WCo3 (Pm-3m)
functional: r²SCAN
stiffness matrix element C11: 436 GPa
stiffness matrix element C12: 223 GPa
stiffness matrix element C44: 211 GPa

Mn8Sn2B3 (Pmmn)
functional: r²SCAN
stiffness matrix element C11: 223 GPa
stiffness matrix element C12: 54.3 GPa
stiffness matrix element C13: 66.2 GPa
stiffness matrix element C22: 204 GPa
stiffness matrix element C23: 64.0 GPa
stiffness matrix element C33: 183 GPa